Simulation summary

LaY₄Co₄ (P3̄m1) by DFT (PBEsol) (remark: the magnetic order is undecided) → net magnetic moment 1.08 μB per formula unit
monoclinic barium iridium trioxide (C2/m) by r2SCAN meta-GGA (remark: the magnetic order is undecided) → net magnetic moment 0.00 μB per formula unit
LiTi₃N (Pm3̄m) by DFT (PBE) → net magnetic moment 0.00 μB per formula unit
HfMnIrRh (F-43m) by r2SCAN meta-GGA → net magnetic moment 4.97 μB per formula unit
6H-BaRuO3 (P63/mmc) by r2SCAN meta-GGA → net magnetic moment 2.0 μB per formula unit
Sc₂CrF₈ (C2/m) by N12 → net magnetic moment 4.00 μB per formula unit
Sr₂CrTaO₆ (P4/mcc) by r2SCAN meta-GGA (remark: not the ground state) → net magnetic moment 3.00 μB per formula unit
CsHf₂P₃ (P3̄m1) by r²SCAN+rVV10 → net magnetic moment 0.00 μB per formula unit
MnPdPt₂ (P4/mmm) by r2SCAN meta-GGA → net magnetic moment 4.77 μB per formula unit
CoBO₃ (P3̄1c) by r2SCAN meta-GGA → net magnetic moment 0.00 μB per formula unit
Ta₆SeS (P4mm) by r²SCAN+D4 → net magnetic moment 0.00 μB per formula unit
MoAu5 (Cmmm) by DFT-LDA (remark: not the ground state) → net magnetic moment 1.73 μB per formula unit
ScMnNiPt (F4̄3m) by r²SCAN+SOC (remark: another spin order may be lower) → net magnetic moment 4.88 μB per formula unit
PdNiF6 (R-3) by DFT (PBEsol) → net magnetic moment 2.0 μB per formula unit
(SBr₃)(BBr₄) (Pc) by r²SCAN+rVV10 → net magnetic moment 0.00 μB per formula unit
Sr2Fe2O5 (I4/mmm) by r²SCAN+rVV10 → net magnetic moment 0.00 μB per formula unit
Ba₃TiGe₂O₉ (C2/c) by r²SCAN+rVV10 → net magnetic moment 0.00 μB per formula unit
Ti₅Se₄S₂Cl₈ (P3) by r²SCAN+rVV10 → net magnetic moment 0.00 μB per formula unit
NaCaSb (P6₃/mmc) by r2SCAN meta-GGA → net magnetic moment 0.00 μB per formula unit
Mg₃HgTe₄ (P4̄3m) by r2SCAN meta-GGA → net magnetic moment 0.00 μB per formula unit
Rb₃Ga₅As₁₄ (P23) by r²SCAN+rVV10 → net magnetic moment 0.00 μB per formula unit
RhCo6Pt (P-6m2) by DFT-LDA → net magnetic moment 10.69 μB per formula unit
CrCo₂Ga (I4/mmm) by HSE06 hybrid DFT (remark: another spin order may be lower) → net magnetic moment 6.87 μB per formula unit
dirubidium molybdate (Fddd) by r2SCAN meta-GGA → net magnetic moment 0.00 μB per formula unit
Ca₂Zn₂Br (P6₃/mmc) by r²SCAN+rVV10 → net magnetic moment 0.00 μB per formula unit
Rb₂BiInBr₆ (I4/m) by r²SCAN+rVV10 → net magnetic moment 0.00 μB per formula unit
NaFeO(SO₄) (C2/c) by r2SCAN meta-GGA → net magnetic moment 0.00 μB per formula unit
Ti₅Rh₄Ir (P4/mmm) by r2SCAN meta-GGA → net magnetic moment 1.02 μB per formula unit
1T-PtSeS by vdW-DF3-opt2 → net magnetic moment 0.00 μB per formula unit
Ho₃Ga₄ (Immm) by r²SCAN+rVV10 (remark: 4f moments left out; the magnetic order is undecided) → net magnetic moment 0.66 μB per formula unit
Sc₃Fe₈Al (P3m1) by r2SCAN meta-GGA → net magnetic moment 0.00 μB per formula unit
nickel(II) selenide (Cmc2₁) by r²SCAN+rVV10 (remark: the magnetic order is undecided) → net magnetic moment 0.00 μB per formula unit